DFT results

r2SCAN run on stishovite (O₂Si) finished: ΔEf = -2.88 eV atom⁻¹ [experiment: formation enthalpy -874.4 kJ/mol, or -3.0207 eV/atom (stishovite, 298 K)]
HSE06 run on ordered CuS₀.₅Te₀.₅ [R3m, #160] finished: ΔEf = -0.06 eV atom⁻¹
r2SCAN run on K₂C₃O₃N₃H [Cmcm, #63] finished: ΔEf = -1.02 eV atom⁻¹
PBEsol run on AlRh₂Sc₃ [P4/mmm, #123] finished: ΔEf = -0.82 eV atom⁻¹
HSE06+D3 run on S₂TeY₂ [Immm, #71] finished: ΔEf = -2.14 eV atom⁻¹
r2SCAN run on BiFS [P6₃/mmc, #194] finished: ΔEf = -1.36 eV atom⁻¹
r²SCAN+rVV10 run on Cl₃LiRbTl [P2₁/m, #11] finished: ΔEf = -1.83 eV atom⁻¹
r2SCAN run on NbCo7 [Fm-3m] finished: ΔEf = 0.09 eV atom⁻¹